{"formula": "La10Tc2Br15", "sg": "P-1", "xc": "r2SCAN+rVV10", "V_zz(Tc) [×10²¹ V/m²]": -36.6, "EFG asymmetry parameter η at the Tc site": 0.23, "magnitude of the Tc quadrupole coupling constant [MHz]": 114, "highest Tc NQR frequency [MHz]": 19.0}
{"formula": "Sc2InC MAX phase", "xc": "DFT-r2SCAN", "average interband ε₂ between 800 and 2500 nm": 21}
{"formula": "Y5InSi2", "sg": "I4/mcm", "xc": "DFT-r2SCAN", "number of electrons per f.u. not assigned to any atom": 0.08}
{"formula": "Fr2LiAsO4", "sg": "Cmc21", "xc": "DFT-r2SCAN", "distance to the convex hull [meV atom⁻¹]": 0.0, "crystallographic density D_x [g/cm^3]": 6.19, "formation energy per atom including spin-orbit coupling [eV/atom]": -1.894}
{"formula": "LuSi (lutetium monosilicide)", "sg": "Cmcm", "xc": "DFT-r2SCAN", "unscreened free-carrier plasma energy ħω_p [eV]": 4.25, "unscreened plasma energy (minimum over polarisation directions) [eV]": 2.46, "lowest-energy plasmon [eV]": 16.05, "absorptance averaged over the solar spectrum in the opaque limit [%]": 51, "light transmittance τ_v of a 10 nm layer [%]": 30, "width of the hyperbolic region [eV]": 0.52}
{"formula": "amorphous SiO2", "case": "S on Si's site", "xc": "DFT-HSE06", "remark": "this method missed its lab check; a learned potential made the glass; HSE06 spreads holes too much in silica; often inside a band", "standard deviation of the vertical +1 → +2 trap level above the valence band edge, taken over sites [eV]": 0.25}
{"formula": "K5AuBr4", "sg": "C2/m", "xc": "r2SCAN+rVV10", "average Bader charge of K [e]": 0.83, "average Bader charge of Au [e]": -0.80, "average Bader charge of Br [e]": -0.84}
{"formula": "PdNi2Al", "sg": "P4/mmm", "case": "at 7.5 GPa", "xc": "PET-OMat-S (machine-learned potential)", "remark": "without LO-TO splitting", "top zone-centre optical mode [cm-1]": 326}